Simulation summary

| Formula | Space group | System | Method | Result |
|---|---|---|---|---|
| Ni<sub>4</sub>Sc<sub>2</sub>Si<sub>4</sub>Ti | Immm | - | r2SCAN | energy above the convex hull 45 meV/atom; cohesion energy 5.35 eV/atom; DOS(E<sub>F</sub>) 0.57 per eV per atom; unrenormalized Sommerfeld coefficient γ<sub>0</sub> 14.9 mJ/(mol K²); D<sub>calc</sub> 5.36 g/cm³ |
| CuLaRu | Imma | - | r2SCAN | energy above the convex hull 7 meV/atom; cohesion energy 4.89 eV/atom; DOS(E<sub>F</sub>) 0.70 per eV per atom; unrenormalized Sommerfeld coefficient γ<sub>0</sub> 4.95 mJ/(mol K²); D<sub>calc</sub> 9.26 g/cm³ |
| TaMoB2 | Amm2 | - | a learned potential, quasi-harmonic to first order, at constant pressure, without any electrons' part, on a structure that the potential relaxed and DFT didn't | heat capacity at constant pressure at 300 K by a learned potential 74.8 J/(mol K) |
| AlAsGa<sub>2</sub>P<sub>2</sub> | Cm | - | PET-OMAD-S (machine-learned potential) | min. optical phonon freq. at Γ (imag. as negative) 83.03 cm^-1; linear CTE α<sub>avg</sub> (300 K) 3.614 ×10⁻⁶ K⁻¹; Gruneisen gamma at room temperature 0.464; C<sub>p</sub> at room temperature 132.30 J/(mol K); entropy S at T = 298.15 K 166.50 J/(mol K) |
| Cr<sub>2</sub>Li<sub>2</sub>N<sub>8</sub>OSr<sub>6</sub> | P-1 | - | r2SCAN | phonon entropy S<sub>ph</sub>(50 K) 34 J/(mol K); phonon entropy S<sub>ph</sub>(100 K) 116 J/(mol K); phonon entropy S<sub>ph</sub>(200 K) 279 J/(mol K); phonon entropy S<sub>ph</sub>(298 K) 412 J/(mol K); phonon entropy S<sub>ph</sub>(600 K) 699 J/(mol K); phonon entropy S<sub>ph</sub>(1000 K) 929 J/(mol K) |
| Al<sub>3</sub>Hf<sub>3</sub>NiPt<sub>2</sub> | P-62m | +0.8% uniaxial strain along [0001] | PBEsol+DMFT | γ<sub>el</sub> 5.121 mJ/(mol K²) |
| Hf<sub>5</sub>In<sub>6</sub>Zr | Cmmm | - | r2SCAN | energy above the convex hull 0.0 meV/atom; cohesion energy 4.61 eV/atom; DOS(E<sub>F</sub>) 0.55 per eV per atom; unrenormalized Sommerfeld coefficient γ<sub>0</sub> 15.7 mJ/(mol K²); D<sub>calc</sub> 10.8 g/cm³; formation energy with SOC -0.290 eV/atom |
| CePd2Ge2 | I4/mmm | - | r2SCAN | energy above the convex hull 0.0 meV/atom; cohesion energy 4.83 eV/atom; DOS(E<sub>F</sub>) 0.57 per eV per atom; unrenormalized Sommerfeld coefficient γ<sub>0</sub> 6.70 mJ/(mol K²); D<sub>calc</sub> 8.69 g/cm³ |